Calculated properties

K2LiCrH6 (P-3m1) by PBEsol => G_VRH 9.91 GPa, aggregate Young's modulus Y (VRH) 24.91 GPa, stiffness matrix element C11 39.31 GPa, stiffness matrix element C12 10.88 GPa, stiffness matrix element C13 -2.04 GPa, stiffness matrix element C33 62.03 GPa
HfCuSn (P6_3/mmc) by PET-OMat-S (machine-learned potential) => G_VRH 52.45 GPa, aggregate Young's modulus Y (VRH) 135.7 GPa, stiffness matrix element C11 179.9 GPa, stiffness matrix element C12 84.24 GPa, stiffness matrix element C13 78.21 GPa, stiffness matrix element C33 150.1 GPa
ScHfGa6 (P4/mmm) by PET-OMat-S (machine-learned potential) => G_VRH 34.80 GPa, aggregate Young's modulus Y (VRH) 91.65 GPa, stiffness matrix element C11 133.5 GPa, stiffness matrix element C12 61.23 GPa, stiffness matrix element C13 57.21 GPa, stiffness matrix element C33 133.1 GPa
VPtGe (P2_1/m) by PET-OMat-S (machine-learned potential) => G_VRH 57.48 GPa, aggregate Young's modulus Y (VRH) 154.9 GPa, ν (Hill average) 0.347, polycrystalline longitudinal elastic wave velocity vl 4.545 km/s, polycrystalline transverse sound velocity 2.198 km/s, Debye temperature from elastic constants 299.4 K
lithium orthoantimonate (Li3SbO4) (P-43n) by PBEsol => G_VRH 20.87 GPa, aggregate Young's modulus Y (VRH) 56.16 GPa, stiffness matrix element C11 128.5 GPa, stiffness matrix element C12 26.63 GPa, stiffness matrix element C44 10.33 GPa, highest zone-center phonon frequency of the computed cell 716.0 cm⁻¹
B2NP (P3m1) by MACE-MPA-0 (machine-learned potential) => G_VRH 91.57 GPa, aggregate Young's modulus Y (VRH) 236.2 GPa, stiffness matrix element C11 278.7 GPa, stiffness matrix element C12 108.9 GPa, stiffness matrix element C13 120.4 GPa, stiffness matrix element C33 483.6 GPa
CdInSbSe (R3m) by PBEsol => G_VRH 18.01 GPa, aggregate Young's modulus Y (VRH) 47.74 GPa, stiffness matrix element C11 74.20 GPa, stiffness matrix element C12 33.14 GPa, stiffness matrix element C13 29.10 GPa, stiffness matrix element C33 78.52 GPa
LuCr2AlO6 (R3) by PBEsol => G_VRH 96.41 GPa, aggregate Young's modulus Y (VRH) 250.9 GPa, stiffness matrix element C11 351.4 GPa, stiffness matrix element C12 172.9 GPa, stiffness matrix element C13 145.3 GPa, stiffness matrix element C33 283.8 GPa